{"formula": "TiIrSi2", "sg": "Pmc2_1", "xc": "PBEsol+DMFT", "Sommerfeld constant [mJ/(mol K²)]": 6.656}
{"formula": "CrPt5", "sg": "P4/mmm", "case": "(001) in-plane biaxial strain of +1%", "xc": "PBEsol+DMFT", "Sommerfeld constant [mJ/(mol K²)]": 29.928}
{"formula": "AuVS2", "sg": "R-3m", "xc": "PBEsol+DMFT", "Sommerfeld constant [mJ/(mol K²)]": 6.160}
{"formula": "TaNi2Al3(110) slab", "sg": "P4/mmm", "case": "4.0 Å slab", "xc": "PBEsol+DMFT", "Sommerfeld constant [mJ/(mol K²)]": 11.118}
{"formula": "TiMn2Sb", "sg": "Fm-3m", "case": "(110) surface, 4.2 Å film", "xc": "PBEsol+DMFT", "Sommerfeld constant [mJ/(mol K²)]": 76.08}
{"formula": "Ta3NbFe4Co4Ga4", "sg": "P-43m", "xc": "PBEsol+DMFT", "Sommerfeld constant [mJ/(mol K²)]": 94.38}
{"formula": "La2Ni3P4", "sg": "P-4m2", "xc": "PBEsol+DMFT", "Sommerfeld constant [mJ/(mol K²)]": 9.180}
{"formula": "LaCoSn6", "sg": "P4/mmm", "case": "external pressure of 1 GPa", "xc": "PBEsol+DMFT", "Sommerfeld constant [mJ/(mol K²)]": 18.896}